* Ir-Au-Zn compound IrAu3Zn6 (P2_1/m): r2SCAN convex hull distance ΔE_hull 47 meV/atom, cohesive energy of the solid 2.83 eV/atom, density of states at the Fermi energy 0.25 per eV per atom, band-structure Sommerfeld coefficient γ_band 5.9 mJ/(mol K²), D_calc 12.99 g/cm3, formation enthalpy with spin-orbit coupling -0.203 eV/atom
* Y2Mg2O5 (yttrium magnesium oxide) (P-3m1): PET-MAD, harmonic, at constant volume, on a structure that the potential relaxed and DFT didn't MLIP harmonic C_V(298 K) 173.7 J/(mol K)
* Ti-Fe-Rh compound TiFe4Rh (F-43m): r2SCAN convex hull distance ΔE_hull 113 meV/atom, cohesive energy of the solid 4.96 eV/atom, density of states at the Fermi energy 0.85 per eV per atom, band-structure Sommerfeld coefficient γ_band 12.00 mJ/(mol K²), D_calc 7.98 g/cm3
* Sr-Ag-Ga compound SrAg2Ga (P6_3/mmc): r2SCAN convex hull distance ΔE_hull 86 meV/atom, cohesive energy of the solid 2.86 eV/atom, density of states at the Fermi energy 0.45 per eV per atom, band-structure Sommerfeld coefficient γ_band 4.24 mJ/(mol K²), D_calc 6.37 g/cm3